Computed values

| Formula | Space group | Functional | Spin moment of Cr [μB] |
|---|---|---|---|
| Cr5Ge3 | I4/mcm, tetragonal | GGA-PBE | 1.30 |